Calculated properties

Ca₃NiIn₃Sn₂ (space group P6̄2m) was studied in DFT-r2SCAN, where its width of hyperbolic range equals 0.00 eV and its mean interband ε2 from 800 to 2500 nm equals 29.

Y3SnSe2 (space group Immm) was studied in r²SCAN+rVV10, where its colour CIELAB (L*) equals 65, its colour CIELAB (a*) equals 0.00, its colour CIELAB (b*) equals -2 and its colour CIELAB (C*) equals 2.

Within DFT-r2SCAN, LaNiRhSbP (space group P4/nmm) is found to have a net magnetic moment of 0.0 μB/atom.

HfW₂O₈ (space group C2/c) was studied in DFT-HSE06, where its calculated band gap equals 5.0 eV.